Computed values

ZrSnSe₃S in Pmn2₁ by r²SCAN+rVV10 => electrons per atom (filled shells, S 3p) 4.6, band centre from the valence band top (filled shells, S 3p) -2.36 eV